| compound | symmetry | method | result |
|---|---|---|---|
| intermetallic CuIn2 | C2/m | PET-MAD-S 1.6 (machine-learned potential) | unit cell volume (6 atoms) 123.3 Å³ |
| intermetallic LaRhSn | P-62m | PBEsol | unit cell volume 200.3 Å³; number of formula units Z 3 |
| platinum sulfide (PtS2) | P-3m1 | rev-vdW-DF2 | unit cell volume 55.13 Å³; number of formula units Z 1 |
| Mn2PdF6 | Cm | r2SCANh | unit cell volume (18 atoms) 240.8 Å³; volume per atom 13.38 Å³ |